Computed values

Formula & Symmetry & Theory & Result \\
\hline
Ba2Zn2SiGe & P-6m2 & mBEEF & unit cell volume 164.5 Å³; number of formula units Z 1 \\
defect chalcopyrite CdGa$_2$Se$_4$ & - & PBEsol & unit-cell volume 354.8 Å³; number of formula units Z 2; volume per atom 25.34 Å³ \\
MgY$_3$C & Pm$\bar{3}$m & r2SCAN-L & unit cell volume (5 atoms) 122.6 Å³; volume per atom 24.53 Å³ \\
ilmenite CdSnO$_3$ & R$\bar{3}$ & HSE06+D3 & unit cell volume (hexagonal axes) 380.4 Å³; number of atoms in the cell 30; volume per atom 12.68 Å³ \\
CrFeO$_3$ & R32 & PET-OMat-S (machine-learned potential) & cell volume V (hexagonal axes, 30 atoms) 313.3 Å³ \\
LaOI & P4/nmm & PET-OMAD-S+D3(BJ) (machine-learned potential) & conventional cell volume (6 atoms) 145.5 Å³ \\
beta-KBH$_4$ & - & PBE & conventional cell volume 150.5 Å³; number of atoms in the cell 12 \\
Cs$_2$Ni$_3$S$_4$ & Fmmm & r2SCAN+rVV10 & cell volume V (Z = 4) 847.8 Å³ \\
Er$_3$SiSe$_2$ & Immm & r²SCAN & unit cell volume 281.6 Å³; number of formula units Z 2 \\
LaYS2 & R3m & r²SCAN & unit cell volume (hexagonal axes) 284.0 Å³; number of atoms in the cell 12; volume per atom 23.67 Å³ \\
Cs$_2$PdSe$_8$ & I4$_1$/acd & r²SCAN & cell volume V 3046 Å³; number of formula units Z 8 \\
Sr$_3$Lu$_2$O$_5$Te & P4/mmm & SevenNet-l3i5 (machine-learned potential) & volume of the unit cell (Z = 1) 210.6 Å³ \\
Cs$_2$Te$_5$ & Cmcm & r2SCAN+rVV10 & unit cell volume 1168 Å³; number of formula units Z 4 \\
LaAs3O9 & C2221 & PBEsol & unit cell volume 808.5 Å³; number of atoms in the cell 52 \\
Y$_2$PdPt & Pmn2$_1$ & r²SCAN & cell volume 177.0 Å³; number of atoms in the cell 8 \\
K2SrPbBr6 & P21/c & r2SCAN+rVV10 & conventional cell volume 703.6 Å³; number of atoms in the cell 20; volume per atom 35.18 Å³ \\
CeCoGe$_2$ & Cmcm & r²SCAN & unit-cell volume (Z = 4) 296.3 Å³ \\
Cd3Pb2STe4 & R3m & PET-OMAD-S (machine-learned potential) & conventional cell volume (hexagonal axes) 1077 Å³; number of formula units Z 3 \\
L10 FePt & P4/mmm & PET-OMat-S (machine-learned potential) & cell volume V (Z = 1) 26.02 Å³ \\
Ba$_4$PtPd & C2/m & PBEsol & unit cell volume 514.3 Å³; number of formula units Z 2 \\
MgCd$_2$SeTe$_2$ & P3m1 & r²SCAN & conventional cell volume 193.7 Å³; number of formula units Z 1; volume per atom 32.29 Å³ \\
ZnCdO$_4$ & P2$_1$/c & HSE06 & unit cell volume 133.6 Å³; number of formula units Z 2; volume per atom 11.14 Å³ \\
Pt$_4$NiCuGa$_2$ & P4/mmm & PBEsol & volume of the conventional unit cell (Z = 1) 109.4 Å³ \\
Sb$_2$O$_2$Se & Immm & PBEsol & unit cell volume 205.4 Å³; number of atoms in the cell 10; volume per atom 20.54 Å³ \\